Within DFT (r2SCAN), WMnFe [Imma] is found to have a magnetic moment of 0.00 μB per formula unit.
Ag₃Ni₅ [Cmmm, No. 65] was studied in DFT (r2SCAN), where its magnetic moment equals 2.95 μB per formula unit.
Within DFT (r2SCAN), PuNi₂Rb₂S₄ [C2/m, No. 12] is found to have a magnetic moment of 2.00 μB per formula unit.
Within DFT (PBEsol), V8C7 [P4332] is found to have a magnetic moment of 0.00 μB per formula unit.